CaMg3 (P63/mmc) by DFT (PBEsol) -> absolute entropy at 298.15 K 139.52 J/(mol K)
InCoTi2 (P4/mmm) by r2SCAN meta-GGA -> formation energy relative to the convex hull 63 meV/atom, cohesive energy 4.40 eV atom⁻¹, DOS(EF) 0.41 per eV per atom, unenhanced Sommerfeld coefficient γ 3.84 mJ/(mol K²), crystal density 6.82 g/cm³
GaSiAsSe (P3m1) by r2SCAN+rVV10 -> isochoric heat capacity CV at T = 50 K 26.4 J/(mol K), isochoric heat capacity CV at T = 100 K 54.0 J/(mol K), isochoric heat capacity CV at T = 200 K 80.8 J/(mol K), isochoric heat capacity CV at T = 298 K 90.0 J/(mol K), isochoric heat capacity CV at T = 600 K 97.2 J/(mol K), isochoric heat capacity CV at T = 1000 K 98.8 J/(mol K)
Pd2Sb with Sn on 1 of 8 Sb sites by r2SCAN meta-GGA -> reaction volume change ΔV/V0 (elements → compound) -13.7 %, enthalpy of formation -0.467 eV/atom, E_hull (compound itself excluded from the hull) 0.0029 eV/atom
ordered SnSe0.2S0.8 (C2/m) by r2SCAN+rVV10 -> formation energy relative to the convex hull 84 meV/atom, cohesive energy 3.66 eV atom⁻¹, DOS(EF) 0.009 per eV per atom, unenhanced Sommerfeld coefficient γ 0.04 mJ/(mol K²), crystal density 5.39 g/cm³, SOC-corrected formation energy -0.418 eV atom⁻¹
Bi2NiO6 (001) (P42/mnm), 19.5 Å film by PBEsol+DMFT -> Sommerfeld coefficient γ 23.292 mJ/(mol K²)
Ba2Sb2O7 (Imma) by r2SCAN, harmonic -> upper-to-lower edge frequency ratio of the lowest phonon band gap (r2SCAN, 1 if no gap) 1, ZPVE (r²SCAN) 60.3 meV/atom, vibrational entropy S_vib at 298 K (r2SCAN) 244 J/(mol K)
W2Mn2LaSr3O12 (P1) by r2SCAN+U -> entropy of lattice vibrations at 50 K 38 J/(mol K), entropy of lattice vibrations at 100 K 134 J/(mol K), entropy of lattice vibrations at 200 K 322 J/(mol K), entropy of lattice vibrations at 298 K 472 J/(mol K), entropy of lattice vibrations at 600 K 782 J/(mol K), entropy of lattice vibrations at 1000 K 1028 J/(mol K)
Ru2Sc (Fd-3m) by r2SCAN meta-GGA -> formation energy relative to the convex hull 45 meV/atom, cohesive energy 5.90 eV atom⁻¹, DOS(EF) 0.80 per eV per atom, unenhanced Sommerfeld coefficient γ 5.64 mJ/(mol K²), crystal density 8.46 g/cm³
Pt6PdNb (Fmmm) by r2SCAN meta-GGA -> formation energy relative to the convex hull 47 meV/atom, cohesive energy 5.96 eV atom⁻¹, DOS(EF) 0.64 per eV per atom, unenhanced Sommerfeld coefficient γ 12.16 mJ/(mol K²), crystal density 18.45 g/cm³, SOC-corrected formation energy -0.374 eV atom⁻¹
YNi3Si2 (P6/mmm) by PBEsol+DMFT -> Sommerfeld coefficient γ 11.772 mJ/(mol K²)
Sc4Zr9Zn11 (Cmmm) by r2SCAN meta-GGA -> formation energy relative to the convex hull 82 meV/atom, cohesive energy 3.72 eV atom⁻¹, DOS(EF) 0.57 per eV per atom, unenhanced Sommerfeld coefficient γ 32.2 mJ/(mol K²), crystal density 6.31 g/cm³
HgMg2Se3 (Cc) by r2SCAN+rVV10, harmonic, at constant volume -> isochoric heat capacity at 298 K from r2SCAN harmonic lattice dynamics 139.8 J/(mol K)
NbW2TiO8 (010) (Imm2), 3.4 Å film by PBEsol+DMFT -> Sommerfeld coefficient γ 24.78 mJ/(mol K²)
Ni3Mo2O11Te (C2/m) by r2SCAN+U -> isochoric heat capacity CV at T = 50 K 42 J/(mol K), isochoric heat capacity CV at T = 100 K 131 J/(mol K), isochoric heat capacity CV at T = 200 K 255 J/(mol K), isochoric heat capacity CV at T = 298 K 318 J/(mol K), isochoric heat capacity CV at T = 600 K 388 J/(mol K), isochoric heat capacity CV at T = 1000 K 410 J/(mol K)
CoSbTe (Pmn21) by PBEsol+DMFT -> Sommerfeld coefficient γ 2.328 mJ/(mol K²)